Crystal & Space group & Case & Method & Remark & Result \\
\hline
monoclinic PS$_{2}$SnY$_{4}$ & P2/m & - & r²SCAN & - & elastic stiffness constant C$_{46}$ 18.2 GPa \\
monoclinic Sc$_{2}$S$_{3}$ (scandium(III) sulfide) & C2/m & hafnium-for-scandium substitution ($\mathrm{Hf_{Sc}}$), Wyckoff position 4g (0, 0.33, 0) & HSE & - & donor level (1+/0) above E$_{v}$ 1.90 eV; donor level (1+/0) below E$_{c}$ 0.01 eV \\
trigonal As$_{2}$Be$_{2}$KLi & P-3m1 & - & PBEsol+SOC & - & calculated minimum direct band gap 1.354 eV \\
orthorhombic barium metasilicate & - & at 300 kelvin & r²SCAN & - & cubic force at classical thermal amplitudes (% of harmonic) 15 \\
TiNbRu2 & Fm-3m & - & r²SCAN & - & mass density 9.42 g/cm³; decomposition energy ΔE$_{d}$ (compound minus competing phases) 43 meV atom⁻¹; cohesive energy of the solid 6.46 eV atom⁻¹; electronic DOS g(E$_{F}$) 0.84 per eV per atom \\
monoclinic AsBaBi & P2$_{1}$/m & - & r2SCAN+rVV10 & - & density of states at the Fermi energy 0.37 per eV per atom \\
tetragonal InGaAs$_{2}$(112) [zincblende (110)]/cubic MgAl$_{2}$O$_{4}$(100) stack, fit 4 & - & - & r2SCAN+rVV10 & - & d$_{min}$ (film–substrate) 1.90 Å \\
monoclinic Au$_{4}$SbSn$_{2}$ & P2$_{1}$/m & - & r²SCAN & - & density of states at the Fermi energy 0.42 per eV per atom \\
monoclinic Ni$_{3}$Pt$_{2}$Ta$_{2}$ & C2/m & - & r²SCAN & - & elastic stiffness constant C$_{44}$ 134 GPa; elastic stiffness constant C$_{55}$ 93.2 GPa; elastic stiffness constant C$_{66}$ 134 GPa; elastic stiffness constant C$_{15}$ -15.5 GPa; elastic stiffness constant C$_{25}$ 7.0 GPa; elastic stiffness constant C$_{35}$ 1.2 GPa \\
cubic Ar(110)/tetragonal HfO$_{2}$(100) stack, fit 3 & - & - & r2SCAN+rVV10 & - & work per unit area to separate the interface into two free surfaces 0.187 J/m2; d$_{min}$ (film–substrate) 3.00 Å; interface dipole potential -0.924 eV \\
K2Au2SnS4 & P-1 & on the r2SCAN+rVV10 structure & QSGW with the vertex & - & calculated minimum vertical gap between the valence and conduction bands 3.75 eV \\
rhombohedral BaGeF$_{6}$ (barium hexafluorogermanate) & R-3m & fluorine monovacancy ($\mathrm{V_{F}}$) & r2SCAN with HSE06 band edges & - & 0–0 transition energy for hole capture starting from charge state 0 5.37 eV; Franck-Condon shift d$_{FC}$ for capture of a hole by a center of charge 0 2.62 eV; average phonon energy for hole capture in charge state 0 47 meV; lower limit of the Huang-Rhys parameter for hole capture at q = 0 55.6; classical nonradiative hole-trapping barrier (defect charge 0 before capture) 0.72 eV; emission maximum assuming radiative hole capture by a center of charge 0 2.74 eV \\
monoclinic Al$_{3}$Au$_{8}$La$_{3}$ & C2/m & - & r²SCAN & - & minimum Au–Al interatomic distance 2.53 Å; minimum La–Au interatomic distance 3.09 Å \\
hexagonal CSScY & P-6m2 & - & HSE & - & lowest optical-branch frequency at the BZ center (negative for an imaginary mode) 81.02 cm^-1 \\
orthorhombic Au$_{5}$Cu$_{3}$In & Imm2 & - & SOGGA & - & DOS near E$_{F}$ (about ±0.4 eV) 0.314 states/eV per atom; mixing energy relative to Cu$_{8}$In and Au$_{8}$In in the I4/mmm structure -24.38 meV atom⁻¹ \\
tetragonal OPuSe & P4/nmm & - & r²SCAN & - & EFG tensor eigenvalue V$_{zz}$ for O -0.45 ×10²¹ V/m²; EFG asymmetry (O) 0.84; O quadrupolar coupling magnitude 0.277 MHz; highest O NQR frequency 0.075 MHz; EFG tensor eigenvalue V$_{zz}$ for Se -5.19 ×10²¹ V/m²; EFG asymmetry (Se) 0.26 \\
monoclinic hafnium oxide & - & vacancy–tungsten complex ($\mathrm{V_{Hf}}$–$\mathrm{W_{Hf}}$) & PBE0 & W_Hf–v_Hf(-4) may not be converged; W_Hf–v_Hf can rearrange into a lower defect; v_Hf(-4) may not be converged & pair binding energy (($\mathrm{W_{Hf}}$-$\mathrm{V_{Hf}}$)[4-] from $\mathrm{W_{Hf}}$[0] + $\mathrm{V_{Hf}}$[4-], energy released on pairing) 0.19 eV \\
orthorhombic GeSbSe & Pnna & at 300 kelvin & r2SCAN+rVV10 & - & median v$_{g}$ of heat-carrying phonons along the direction of lowest κ 0.97 km/s; median lifetime of phonons carrying heat along the worst-conducting direction 84 ps \\
NdNiGa2 & Cmmm & - & r²SCAN & - & free-carrier plasma frequency 4.44 eV; v$_{F}$,rms 5.04 ×10⁵ m/s; λ × ρ$_{0}$ 13.0 ×10⁻¹⁶ Ω m²; smallest principal plasma frequency 2.25 eV; highest plasma frequency ω$_{p}$ in any direction 5.34 eV; ρ$_{0λ}$ along the best axis 8.77 ×10⁻¹⁶ Ω m² \\
Fe2O2(TeO3) & P21/c & - & r2SCAN+U & - & elastic stiffness constant C$_{46}$ 0.5 GPa \\
orthorhombic CuLiMgS$_{2}$ & Pccm & - & r²SCAN & - & ⟨V$_{Bader}$⟩(Li) 3.9 Å³; ⟨V$_{Bader}$⟩(Cu) 18.8 Å³; ⟨V$_{Bader}$⟩(Mg) 6.2 Å³; ⟨V$_{Bader}$⟩(S) 33.7 Å³ \\
tetragonal AsCrO$_{6}$Zn & P4$_{2}$nm & - & r2SCAN+U & - & K$_{0}$ 210 GPa \\
rhombohedral Cl$_{6}$HgNpRb$_{2}$ & R3 & - & r2SCAN+U & - & centroid of the occupied Np 5f PDOS (E$_{VBM}$ = 0) -1.34 eV; per-atom electron population of the occupied Cl(3p) states 5.5; centroid of the occupied Cl 3p PDOS (E$_{VBM}$ = 0) -2.09 eV \\
rhombohedral LiSbO$_{3}$ (lithium antimonate) & R-3 & - & a thermal average over PBEsol's bands (fitted to HSE06's) & - & HSE06 hole conductivity mass m*$_{cond}$ 5.368 mₑ \\